DFT results

| compound | theory | interfacial energy [J/m²] |
|---|---|---|
| β-Ga2O3(-201)/PtGe interface | r2SCAN | 1.31 |
| Ge(111)/Bi interface | r2SCAN | 0.36 |
| Ge(100)/SrVO3 interface | r2SCAN | -0.07 |
| CuZn on InGaP2(001) | r2SCAN | 0.80 |
| GaAs(100)/TiSi interface | r2SCAN | 0.95 |
| ZnS(001)/TiGe2 interface | r2SCAN | 0.60 |
| V2C on 4H-SiC(000-1) | r2SCAN | 2.62 |
| InGaAs2(110)/ScCu interface | r2SCAN | -1.13 |
| F-terminated diamond(111)/Pd2Ge interface | r2SCAN | -4.48 |
| Si(100)/CoSi2 interface, with Ga segregation | r2SCAN | 1.23 |
| Cd2SeTe(001)/Lu interface | r2SCAN | -2.14 |
| ZnSe(001)/Hf2Si interface | r2SCAN | 0.09 |
| Nb3Sn on SiGe(110) | r2SCAN | 0.57 |
| 3C-SiC(100)/Re interface | r2SCAN | 2.23 |
| AlGaSb2(110)/Al interface | r2SCAN | 0.95 |
| MoSi2 on Si(111), with segregated Sb | r2SCAN | 1.73 |